Computed values

py-sc-fermi run on zinc-blende ZnSe (F-43m), density: 18, kelvin: 300, masses: electron 0.13 hole 1.97 finished: log10 of the free holes per cm³ at 300 K = 17.2